First-principles data

Compound & Space group & Case & Theory & D(E) averaged from about 0.4 eV below to about 0.4 eV above E$_F$ [states/eV per atom] \\
\hline
BiInSb2Te6 & C2 & C2 order with 58% unlike pairs & DFT-LDA & 0.451 \\